{"formula": "La7Co2Ga2", "sg": "Cmmm", "xc": "r²SCAN", "absorption of a small sphere in water (400 to 700 nm) [μm²/μm³]": 15, "absorption of a small sphere in water (700 to 1350 nm) [μm²/μm³]": 5.3}
{"formula": "Pd7SnGe2", "sg": "I4/mmm", "xc": "r²SCAN", "absorption of a small sphere in water (400 to 700 nm) [μm²/μm³]": 19, "absorption of a small sphere in water (700 to 1350 nm) [μm²/μm³]": 5.7}
{"formula": "LaIrC2", "sg": "Amm2", "xc": "r²SCAN", "absorption of a small sphere in water (400 to 700 nm) [μm²/μm³]": 12, "absorption of a small sphere in water (700 to 1350 nm) [μm²/μm³]": 2.1}
{"formula": "Sc3Pt2Au", "sg": "P4/mmm", "xc": "r²SCAN", "absorption of a small sphere in water (400 to 700 nm) [μm²/μm³]": 31, "absorption of a small sphere in water (700 to 1350 nm) [μm²/μm³]": 5.5}
{"formula": "Mg3Ag4Ga", "sg": "I4/mmm", "xc": "r²SCAN", "absorption of a small sphere in water (400 to 700 nm) [μm²/μm³]": 11, "absorption of a small sphere in water (700 to 1350 nm) [μm²/μm³]": 4.3}
{"formula": "BaIn2Ge2", "sg": "I4/mmm", "xc": "r²SCAN", "absorption of a small sphere in water (400 to 700 nm) [μm²/μm³]": 14, "absorption of a small sphere in water (700 to 1350 nm) [μm²/μm³]": 5.8}
{"formula": "Fe2NiCu", "sg": "Pmmm", "xc": "r²SCAN", "absorption of a small sphere in water (400 to 700 nm) [μm²/μm³]": 16, "absorption of a small sphere in water (700 to 1350 nm) [μm²/μm³]": 5.5}
{"formula": "CaMgInGa", "sg": "F-43m", "xc": "r²SCAN", "absorption of a small sphere in water (400 to 700 nm) [μm²/μm³]": 24, "absorption of a small sphere in water (700 to 1350 nm) [μm²/μm³]": 2.0}
{"formula": "Sr3Pd2Cu2Ge4", "sg": "Immm", "xc": "r²SCAN", "absorption of a small sphere in water (400 to 700 nm) [μm²/μm³]": 26, "absorption of a small sphere in water (700 to 1350 nm) [μm²/μm³]": 9.6}
{"formula": "Y3WB7", "sg": "Cmcm", "xc": "r²SCAN", "absorption of a small sphere in water (400 to 700 nm) [μm²/μm³]": 13, "absorption of a small sphere in water (700 to 1350 nm) [μm²/μm³]": 6.5}
{"formula": "Nb3Ru3Pd2", "sg": "Pmmm", "xc": "r²SCAN", "absorption of a small sphere in water (400 to 700 nm) [μm²/μm³]": 9.1, "absorption of a small sphere in water (700 to 1350 nm) [μm²/μm³]": 3.3}
{"formula": "Mg3Ir2In2", "sg": "R-3m", "xc": "r²SCAN", "absorption of a small sphere in water (400 to 700 nm) [μm²/μm³]": 20, "absorption of a small sphere in water (700 to 1350 nm) [μm²/μm³]": 5.5}
{"formula": "Sr2CaRh4Sb3", "sg": "P-4m2", "xc": "r²SCAN", "absorption of a small sphere in water (400 to 700 nm) [μm²/μm³]": 21, "absorption of a small sphere in water (700 to 1350 nm) [μm²/μm³]": 7.1}
{"formula": "Rh2PtInB", "sg": "P4/mmm", "xc": "r²SCAN", "absorption of a small sphere in water (400 to 700 nm) [μm²/μm³]": 17, "absorption of a small sphere in water (700 to 1350 nm) [μm²/μm³]": 3.1}
{"formula": "Ce4Rh12Si", "sg": "Im-3m", "xc": "r²SCAN", "absorption of a small sphere in water (400 to 700 nm) [μm²/μm³]": 11, "absorption of a small sphere in water (700 to 1350 nm) [μm²/μm³]": 5.1}
{"formula": "TiSnAs", "sg": "P4/nmm", "xc": "r²SCAN", "absorption of a small sphere in water (400 to 700 nm) [μm²/μm³]": 13, "absorption of a small sphere in water (700 to 1350 nm) [μm²/μm³]": 6.1}